Simulation summary

Crystal, Space group, System, Method, Remark, Result, experimental value
BaPd2Ag, R-3m, -, r²SCAN, -, quadrupole coupling size (Pd) 192 MHz; highest NQR line (Pd) 57.7 MHz; field gradient Vzz (Ag) 12.9 ×10²¹ V/m²; field gradient's asymmetry (Ag) 0.00, -
AlN, F-43m, at 8 GPa, PBEsol on HSE06 bands+SOC, -, electron mobility at 300 K (mean over directions) 574.1 cm²/(V s); hole mobility at 300 K (mean over directions) 25.26 cm²/(V s), "AlN (P63mc) at ambient pressure: electron mobility = 426 cm²/(V s); AlN (wurtzite, P63mc) at ambient pressure: hole mobility = 14 cm²/(V s) (300 K, intrinsic)"
Cu2MoSe4, "P-42m, No. 111", Se-site vacancy (VSe), DD-RSH-CAM, -, transition level above valence band (+1/0) 0.30 eV; transition level below conduction band (+1/0) 1.32 eV, -
La4ScTe7, Cm, -, r²SCAN+rVV10, -, states at Fermi level with spin-orbit coupling 0.19 per eV per atom, -
B3 AlAs, -, As-site vacancy complexed with a Te-on-As substitution (VAs–TeAs), HSE06, Te_As–v_As can rearrange into a lower defect, metastable transition level above valence band (+2/+1) 1.00 eV; metastable transition level below conduction band (+2/+1) 1.09 eV; metastable transition level above valence band (+1/0) 0.84 eV; metastable transition level below conduction band (+1/0) 1.25 eV, -
CaPd2In2, "P4/nmm, No. 129", -, r²SCAN, -, reflectance (450 nm) 53 %; reflectance (550 nm) 72 %; reflectance (633 nm) 72 %; reflectance (650 nm) 72 %, -
La2Pd3AuSb4, "P-4m2, No. 115", -, r²SCAN, -, absorption of a small sphere in water (400 to 700 nm) 17 μm²/μm³; absorption of a small sphere in water (700 to 1350 nm) 7.0 μm²/μm³, -
ordered Mg0.6Zn0.4Te, "I-4m2, No. 119", "+2.25% uniaxial strain along [001], other dimensions held", HSE06, -, calculated smallest direct gap 2.530 eV, -
Mo0.75W0.25S2 on WSSe, -, -, r²SCAN+rVV10 with HSE06 band edges, this method failed a lab check: barrier for holes, hole barrier from the lower sheet into the upper 0.886 eV, -
Fe2Ni3, "I4/mmm, No. 139", -, r²SCAN, -, width of the hyperbolic range of photon energy 0.00 eV; chroma C* 5; lightness L* 84; redness a* -4; yellowness b* 3; least plasma energy over polarisations 6.03 eV, -
Li4Fe3Ti3Sb2O16, "P1, No. 1", -, a test of r²SCAN+U's magnetic order (no splitting calculated), not an altermagnet, mean altermagnetic splitting in HSE06 0.000 eV, -
Ba2Au5In3, "P-4m2, No. 115", -, r²SCAN, -, states at Fermi level with spin-orbit coupling 0.34 per eV per atom, -
Sr2Ca2BiSbO, "I4mm, No. 107", valence-band holes, r²SCAN+SOC, "The undoped crystal's own electrons and holes change the coefficient by 10 μV/K or more up to 10¹⁸ per cm³ at 900 K, and the second set's often at heavier doping and lower temperature too. Those values hang on the gap, and on giving electrons and holes the same relaxation time. r2SCAN usually makes a gap too narrow. HSE06 gives these bands a gap of 0.90 eV", Seebeck coefficient at 300 K (doping 1e+18 per cm³) 395 μV/K; Seebeck coefficient at 300 K (doping 1e+19 per cm³) 209 μV/K; Seebeck coefficient at 300 K (doping 1e+20 per cm³) 71 μV/K; Seebeck coefficient at 300 K (doping 1e+21 per cm³) 17 μV/K, -
LiIn(CN2)2, Pbcn, -, HSE06, -, magnetic moment 0.00 μB/atom, -
O3-KCrS2, -, -, r²SCAN+rVV10, the magnetic order is undecided, largest atomic moment 2.83 μB; magnetisation 0.43 T; lead of parallel spins over the best other order 0.0 meV per magnetic atom, "ordered moment = 3.04 μB (for Cr, powder neutron diffraction)"
InGaZnO4, "P2/m, No. 10", "In-site vacancy complexed with a Sn-on-Ga substitution (VIn–SnGa), an ordered alloy", HSE06, Sn_Ga–v_In(0) can rearrange into a lower defect; Sn_Ga–v_In(-1) can rearrange into a lower defect; Sn_Ga–v_In can rearrange into a lower defect, metastable transition level above valence band (0/-1) 1.00 eV; metastable transition level below conduction band (0/-1) 1.98 eV, -